DFT results

Crystal, Symmetry, Method, Result
BiSeO, "I4/mmm, #139", PBEsol, conventional cell volume 243.1 Å³; number of formula units Z 4
SnZrMoSe₆, "R3, #146", r2SCAN+rVV10, "conventional cell volume (hexagonal axes, Z = 3) 667.0 Å³"
Mn₅LuTe₈, "P3m1, #156", r2SCAN+rVV10, conventional cell volume 748.4 Å³; number of formula units Z 2
AuSc, "Pmma, #51", PBEsol, conventional cell volume 75.56 Å³; number of formula units Z 2